Ba2 Sb1 Se6 U1 in P2_1/c
functional: r²SCAN+rVV10
unit cell volume: 609.4 Å³
number of atoms in the cell: 20
volume per atom: 30.47 Å³